Computed values

- Li2SnTeO6 (Pnn2): r2SCAN meta-GGA unit cell volume (Z = 2) 218.6 Å³, volume per atom 10.93 Å³
- zinc-blende CuCl (F-43m): DFT-LDA unit cell volume 144.4 Å³, number of formula units Z 4
- Au6InSb (I4/mmm): DFT-LDA unit cell volume 293.3 Å³, number of atoms in the cell 16
- cesium copper hydride Cs2CuH3 (P6_3/mmc): HSEsol unit cell volume (Z = 2) 289.2 Å³, volume per atom 24.10 Å³
- Nb4V3Mo2 (P-3m1): HISS unit cell volume (9 atoms) 141.1 Å³, volume per atom 15.68 Å³
- CuNiSbSe3 (P2_12_12_1): r2SCAN meta-GGA unit cell volume 516.2 Å³, number of formula units Z 4
- copper manganese oxide CuMn2O6 (Pnnm): r2SCAN+U unit cell volume 167.2 Å³, number of formula units Z 2
- CSiGe2 (Pmn21): DFT (PBEsol) unit cell volume (Z = 2) 129.3 Å³, volume per atom 16.16 Å³